{"formula": "tetragonal tungsten disilicide", "sg": "I4/mmm", "xc": "DFT-r2SCAN", "combined compliance S11 + S12 (0 K) [1/TPa]": 1.90, "compliance coefficient S13 (0 K) [1/TPa]": -0.32, "compliance coefficient S33 (0 K) [1/TPa]": 1.86}